Simulation summary

Q: What does DFT-r2SCAN give for V14MoAl (P4/mmm, tetragonal)?
A: The bulk modulus B is 140 GPa.

Task: estimate the r²SCAN+rVV10 result for Na2Y(CO3)2(OH) (C2/c, monoclinic).
Answer: bulk modulus B 51.2 GPa